First-principles data

## LuPtSi2 (space group Immm)
r²SCAN results
unit cell volume (Z = 8): 556.2 Å³

## RuIr (space group P4/mmm)
PBEsol results
unit cell volume: 27.38 Å³
number of formula units Z: 1

## Ni4Pd3In3 (space group No. 10)
r²SCAN results
cell volume (10 atoms): 158.3 Å³
volume per atom: 15.83 Å³

## TiO (space group P-62m)
SevenNet-0 (machine-learned potential) results
cell volume (Z = 3): 63.43 Å³

## TaF4 (space group No. 139)
r²SCAN+D4 results
cell volume: 132.8 Å³
number of formula units Z: 2
volume per atom: 13.28 Å³

## In4Sn3O12 (space group R3)
r²SCAN results
unit cell volume (hexagonal axes): 692.0 Å³
number of formula units Z: 3

## MoPt2Au2 (space group P-3m1)
vdW-DF3-opt1 results
cell volume V: 80.28 Å³
number of formula units Z: 1

## CaAuZn3 (space group No. 107)
r²SCAN results
unit-cell volume (10 atoms): 191.5 Å³

## Mg4ZnO5 (space group I4/m)
PBE+D3(BJ) results
conventional cell volume: 193.9 Å³
number of formula units Z: 2

## Ga2AlP2Sb (space group No. 44)
r²SCAN results
cell volume (Z = 2): 275.4 Å³

## CaIn2 (space group No. 194)
r²SCAN results
unit cell volume: 162.1 Å³
number of atoms in the cell: 6

## InSbP2O8 (space group No. 12)
PBEsol results
unit cell volume (Z = 2): 354.8 Å³